DFT results

Within r2SCAN meta-GGA, ScMgAgSn (space group Pmmm) is found to have an unscreened free-carrier plasma energy ħω_p of 4.92 eV, a minimum principal-axis bare plasma energy ħω_p,min of 4.58 eV, a first (lowest) plasmon energy of 12.88 eV, a solar absorptivity of the opaque material of 43 %, a visible transmittance T_vis at a film thickness of 10 nm of 26 % and a hyperbolic spectral bandwidth Δ(ħω) of 0.00 eV.